Simulation summary

Li2PbSiO4 (space group I-42m) was studied in AFQMC on cohesion (against r2SCAN), where its cohesive energy correction ΔE_coh from AFQMC equals 0.08 eV atom⁻¹.

Within r²SCAN, MgNbCo2 (space group #225) is found to have a Mg–Co nearest-neighbor distance of 2.63 Å and a Nb–Co nearest-neighbor distance of 2.63 Å.

C16H12N4O22Rb2U (space group P-1) was studied in HSE, where its computed E_g equals 4.10 eV.

Within r2SCAN+U, BaV3O8 (space group P-1) (at 300 K) is found to have a frequency at which the normalised accumulated lattice thermal conductivity for 100 nm crystallites reaches 50% of 63 cm⁻¹ and a frequency at which the normalised accumulated lattice thermal conductivity for 100 nm crystallites reaches 90% of 343 cm⁻¹.

Ca7SnN6 (space group #72) (at 600 K) was studied in r²SCAN, where its a-axis lattice thermal conductivity of a single 100 nm grain equals 1.6 W/(m K), its b-axis lattice thermal conductivity of a single 100 nm grain equals 1.8 W/(m K) and its lattice thermal conductivity κ_L of an individual 100 nm crystallite along the c axis equals 1.5 W/(m K).

Within GGA-PBEsol, InAl2PAs2 (space group #156) (+1% uniaxial strain along [0001]) is found to have a wavenumber of the lowest-lying optical phonon at the Brillouin zone centre (negative if imaginary) of 47.90 cm⁻¹, a directionally averaged lattice thermal conductivity κ_L at room temperature of 17.54 W/(m K), a phonon thermal conductivity κ_ph in the plane normal to c at room temperature of 20.42 W/(m K), a κ_ph ∥ c at room temperature of 11.77 W/(m K) and a lattice thermal conductivity (κ_xx + κ_yy + κ_zz)/3 at room temperature with one isotope per element of 17.55 W/(m K).

MgInAlO4 (space group P4122) was studied in r²SCAN, where its enthalpy of formation equals -2.66 eV atom⁻¹.

NpPuN3 (space group #12) was studied in HSE, where its computed direct band gap equals 0.21 eV.

Within r2SCAN+U, Sr2YFeO5 (space group #36) (at 600 K) is found to have a 100 × F_cubic/F_harmonic at classical thermal displacements of 24, a Γ_4ph as a percentage of Γ_total for heat-carrying phonons of 15 and a percent of lattice heat conduction due to interband phonon tunneling of 26.

Within r²SCAN, Y3InO (space group C2/c) is found to have a worst-axis resistivity scaling figure of merit ρ_0 × λ of 62.9 ×10⁻¹⁶ Ω m².

Within r2SCAN+U, Ag2CuNpO6 (space group #12) is found to have a computed E_g of 0.00 eV.

Na2Ti3O7 (space group #11) was studied in r²SCAN, where its specific heat at constant volume at 298 K equals 0.760 J/(g K).

The random-alloy phase of GexTi1−xO2 (x = 0.881) (space group #136) was studied in HSE, where its computed electronic band gap E_g with SOC included equals 3.83 eV.

Within r2SCAN+rVV10 shifted to the HSE06 gap, ZnGe2Cl6 (space group #15) is found to have a n(589 nm) at 56° from c of 2.02, a b-axis refractive index at 589 nm of 2.02 and an index of refraction at 589 nm along a principal axis tilted 23° from a of 2.08.

Ga4Al2N4SbP (space group Cm) was studied in r²SCAN (remark: doubtful: the cell and its end members may not have kept one structure), where its excess enthalpy over a mechanical mixture of Imm2 Ga2AlN2P and Imm2 Ga2AlN2Sb equals 39.99 meV atom⁻¹.

Within r2SCAN+rVV10, GaTiSe3 (space group #11) is found to have a total magnetic moment per atom of 0.00 μB/atom.

Within r²SCAN, Y2Ni4Al3 (space group #64) is found to have a r.m.s. velocity on the Fermi surface of 3.43 10⁵ m/s, an ω_p (E ∥ a) of 2.94 eV, a plasma energy along the b direction of 3.65 eV and an ω_p (E ∥ c) of 3.19 eV.

Cs2OsCl6 (space group #225) was studied in r2SCAN+rVV10, where its average Bader volume of Cs equals 34.6 Å^3, its average Bader volume of Os equals 13.7 Å^3 and its average Bader volume of Cl equals 29.1 Å^3.

a ZrSi2-type HfGe2(010)/hexagonal Zn(0001) stack was studied in r2SCAN+rVV10, where its work of separation equals 1.96 J/m², its smallest cross-interface atomic separation equals 2.59 Å and its ΔΦ (HfGe2 relative to Zn) equals -0.469 eV.

Ta2Fe3Mn (space group #166) was studied in HSE, where its enthalpy of formation equals 0.11 eV atom⁻¹.

Within r²SCAN, BaZnSi2 (space group Pnma) is found to have a DOS at the Fermi level of 0.15 per eV per atom.

Within r²SCAN, Y4Ni2InSn4 (space group #12) is found to have a density of states at the Fermi level with spin-orbit coupling of 0.39 per eV per atom.

Within r²SCAN, Gd4Hf3O12 (space group #2) is found to have a lattice vibrational free energy at 50 K of 60 meV atom⁻¹, a lattice vibrational free energy at 100 K of 58 meV atom⁻¹, a lattice vibrational free energy at 200 K of 48 meV atom⁻¹, a lattice vibrational free energy at 298 K of 29 meV atom⁻¹, a lattice vibrational free energy at 600 K of -64 meV atom⁻¹ and a lattice vibrational free energy at 1000 K of -244 meV atom⁻¹.

Ni10SnSi (space group #12) was studied in PET-OMat-S (machine-learned potential), where its incompressibility equals 189 GPa.